Computed values

compound & symmetry & theory & result \\
\hline
NaAg3ZrS4 & P-43m & rev-vdW-DF2 & unit-cell volume 227.1 Å³; number of atoms in the cell 9 \\
Ca10As2S7 & C2/m & DFT (r2SCAN) & unit-cell volume 1867 Å³; number of atoms in the cell 76; volume per atom 24.56 Å³ \\
YCo2Si2 & I4/mmm & DFT (r2SCAN) & conventional cell volume (Z = 2) 144.2 Å³ \\
SrSnO3 & C2221 & DFT (r2SCAN) & conventional cell volume (40 atoms) 566.0 Å³; volume per atom 14.15 Å³ \\
V₂RuPd₆ & No. 12 & DFT (r2SCAN) & unit cell volume 260.6 Å³; number of atoms in the cell 18 \\
PdAu₂Zn₂ & No. 166 & DFT (r2SCAN) & volume of the unit cell (hexagonal axes, Z = 3) 231.9 Å³ \\
LiTlSnO₄ & No. 74 & DFT (r2SCAN) & unit-cell volume 380.0 Å³; number of formula units Z 4 \\
InAl₃Sb₄ & No. 156 & DFT (r2SCAN) & conventional cell volume 246.5 Å³; number of formula units Z 1; volume per atom 30.82 Å³ \\